DFT results

[VASP (PBE+U)] C-Si defect in Ga32In4N36: trap level above the valence band edge = 0.2338 eV, hole capture barrier = 0.0101 eV, DLTS signal peak temperature Tp = 112 K, rate coefficient for radiative electron capture = 3.39 10⁻¹³ cm³/s
[HSE06 with charge correction, with the valence edge from PBE+U shifted to HSE06] layer of Ga19In17N36 30 nm thick containing calcium impurities: trap level above the valence band edge = 0.5151 eV
[VASP (PBE)] Sr defect in 1e17 cm⁻³ doped Ga18In18N36 of thickness 400 nm: trap level above the valence band edge = 0.4292 eV, Voc = 1.39 V, PV efficiency = 18.3 %
[VASP (PBE+U)] Ba–O defect in a layer of Ga20In16N36 of thickness 10 nm: trap level above the valence band edge = 0.5839 eV, log₁₀ η_IQE (J = 10 A/cm²) = 1.89 %
[VASP (HSE06 on PBE+U geometries)] C in 400 nm of Ga21In15N36, doped to 1e17 cm⁻³: trap level above the valence band edge = 0.7872 eV, Voc = 1.37 V
[VASP (PBE+U)] Ba–O defect in a layer of Ga18In18N36 of thickness 20 nm: trap level above the valence band edge = 0.6068 eV, e⁻ capture barrier = 0.234 eV, decimal logarithm of the non-radiative Shockley–Read–Hall lifetime = -7.93 s, log₁₀ η_IQE (J = 10 A/cm²) = -1.45 %
[VASP (HSE06 on PBE+U geometries)] Al12Ga24N36:C: trap level above the valence band edge = 1.220 eV, hole capture barrier = 0.322 eV, DLTS signal peak temperature Tp = 574 K, photoluminescence (PL) transition energy = 2.30 eV
[HSE06 with charge correction, and PBE+U band edges corrected to HSE06] Al4Ga32N36:As: trap level above the valence band edge = 0.6096 eV, photoluminescence (PL) transition energy = 2.58 eV
[VASP (PBE+U)] Sr–O in 400 nm of Ga20In16N36, doped to 3e16 cm⁻³: trap level above the valence band edge = 0.3140 eV, Voc = 1.43 V, log10 of the dark current density = -26.8 A/cm²
[VASP (HSE06 on PBE+U geometries)] Zn in AlN: trap level above the valence band edge = 0.9162 eV
[VASP (PBE+U)] Ba in 30 nm of Al4Ga20In12N36: trap level above the valence band edge = 1.016 eV, e⁻ capture barrier = 0.360 eV, decimal logarithm of the non-radiative Shockley–Read–Hall lifetime = -5.51 s, log₁₀ η_IQE (J = 10 A/cm²) = 1.94 %
[VASP (PBE+U)] Ca-O defect in Al18Ga18N36: trap level above the valence band edge = 0.5234 eV, log10(cp) = -6.86 cm³/s, rate coefficient for radiative electron capture = 1.96 10⁻¹³ cm³/s
[VASP (HSE06 on PBE+U geometries)] Al16Ga20N36:Ba: trap level above the valence band edge = 1.543 eV, log10(cp) = -12.0 cm³/s, DLTS signal peak temperature Tp = 789 K, rate coefficient for radiative electron capture = 0.124 10⁻¹³ cm³/s
[VASP (PBE+U)] Al9Ga27N36:Ca: trap level above the valence band edge = 0.8627 eV, hole capture barrier = 0.0798 eV, log10(cp) = -6.21 cm³/s, rate coefficient for radiative electron capture = 0.175 10⁻¹³ cm³/s
[VASP (PBE+U)] Mg-As defect in Ga32In4N36: trap level above the valence band edge = 0.8492 eV, log10(cp) = -8.97 cm³/s, DLTS signal peak temperature Tp = 429 K, rate coefficient for radiative electron capture = 0.410 10⁻¹³ cm³/s
[VASP (PBE+U)] Li–O in 400 nm of Ga18In18N36, doped to 3e16 cm⁻³: trap level above the valence band edge = 0.6798 eV, Voc = 1.10 V
[VASP (PBE)] Al30Ga6N36:Sr: trap level above the valence band edge = 0.9574 eV, log10(cp) = -9.11 cm³/s, DLTS signal peak temperature Tp = 505 K, rate coefficient for radiative electron capture = 0.168 10⁻¹³ cm³/s
[VASP (PBE+U)] C-Si defect in Al4Ga32N36: trap level above the valence band edge = 0.3794 eV, hole capture barrier = 5.76e-05 eV, DLTS signal peak temperature Tp = 172 K, photoluminescence (PL) transition energy = 2.74 eV
[HSE06 with charge correction, and PBE+U band edges corrected to HSE06] Ga32In4N36:C: trap level above the valence band edge = 0.8661 eV
[VASP (HSE06 on PBE+U geometries)] C-Si defect in Ga30In6N36: trap level above the valence band edge = 0.4932 eV, hole capture barrier = 0.0130 eV, photoluminescence (PL) transition energy = 1.74 eV, rate coefficient for radiative electron capture = 1.89 10⁻¹³ cm³/s
[VASP (PBE+U)] Na–O defect in a layer of Al5Ga15In16N36 of thickness 10 nm: trap level above the valence band edge = 0.9458 eV, e⁻ capture barrier = 0.222 eV, decimal logarithm of the non-radiative Shockley–Read–Hall lifetime = -7.09 s, IQE at 1000 A/cm² = 48.6 %